DFT results

Within PBEsol, quasi-harmonic to first order, at constant pressure, with the electrons' part, if any, the Pr-Pd-Zn compound PrPdZn₄ (P-6m2, #187) is found to have a C_p at room temperature (PBEsol) of 151.2 J/(mol K).
Within PBEsol, quasi-harmonic to first order, at constant pressure, with the electrons' part, if any, the lutetium uranium carbide LuUC₂ (R-3m, #166) is found to have a C_p at room temperature (PBEsol) of 89.2 J/(mol K).
the Dy-Cd-In compound DyCd₂In (P4/mmm, #123) was studied in PBEsol, quasi-harmonic to first order, at constant pressure, with the electrons' part, if any, where its C_p at room temperature (PBEsol) equals 102.8 J/(mol K).
Within PBEsol, quasi-harmonic to first order, at constant pressure, the niobium beryllium boride NbBeB (I4₁md, #109) is found to have a C_p at room temperature (PBEsol) of 48.6 J/(mol K).